Simulation summary

| Compound | Symmetry | Functional | Result |
|---|---|---|---|
| Pd5Zn | P-62m | r2SCAN | volume of the conventional unit cell (Z = 1) 88.20 Å³ |
| Ta3Ti5 | R32, #155 | r2SCAN | volume of the conventional unit cell (hexagonal axes) 422.7 Å³; number of atoms in the cell 24 |
| TaW3S7Te | P3m1, #156 | rVV10 | volume of the conventional unit cell (12 atoms) 238.0 Å³; volume per atom 19.83 Å³ |
| Co6PdRu | Pmm2, #25 | PET-OMat-S (machine-learned potential) | volume of the conventional unit cell 95.56 Å³; number of atoms in the cell 8 |
| MgGa5 | P-62m | r2SCAN | volume of the conventional unit cell (Z = 1) 109.1 Å³ |
| In3Ga2P3As2 | Cm | PET-MAD-S 1.6 (machine-learned potential) | volume of the conventional unit cell 489.4 Å³; number of formula units Z 2; volume per atom 24.47 Å³ |
| SnSi3C | Imm2, #44 | PBEsol | volume of the conventional unit cell (Z = 4) 363.3 Å³ |
| Cs2RbInF6 | Fm-3m | vdW-DF-cx | volume of the conventional unit cell (Z = 4) 837.3 Å³; volume per atom 20.93 Å³ |
| TiCoRu2Al2 | P3m1 | r2SCAN | volume of the conventional unit cell 157.1 Å³; number of formula units Z 2 |
| AgIn2AsTe2 | I-4m2, #119 | PBE0 | volume of the conventional unit cell (12 atoms) 384.7 Å³; volume per atom 32.06 Å³ |
| praseodymium scandate (PrScO3) | Pnma, #62 | r2SCAN | volume of the conventional unit cell 262.4 Å³; number of atoms in the cell 20 |
| Au6InAl | P4/mmm | PBEsol | volume of the conventional unit cell 137.7 Å³; number of atoms in the cell 8 |
| K2Au2ZrTe4 | C2, #5 | r2SCAN | volume of the conventional unit cell 1244 Å³; number of formula units Z 4 |
| TaTiMoS6 | P3m1, #156 | r2SCAN+D3(BJ) | volume of the conventional unit cell 168.3 Å³; number of formula units Z 1 |
| C14H4Br10 | P-1, #2 | PET-OMat-S+D3(BJ) (machine-learned potential) | volume of the conventional unit cell 483.1 Å³; number of formula units Z 1 |
| anatase-type zirconia | I4_1/amd, #141 | LDA+U | volume of the conventional unit cell (12 atoms) 167.6 Å³ |